Calculations on Sr4Y4(P2Se6)Se8 (P-1, No. 2) with r2SCAN yield a net moment of 0.00 μB/formula unit.